{"formula": "Pr(HF)(BF4)2F", "sg": "#11", "xc": "r²SCAN", "static εr": 5.4}
{"formula": "UNi2As2", "sg": "#129", "xc": "r²SCAN", "DOS-weighted average of E − EF over occupied As 4s states [eV]": -11.96, "n(As 4p) per atom summed over filled states": 3.6, "DOS-weighted average of E − EF over occupied As 4p states [eV]": -4.43}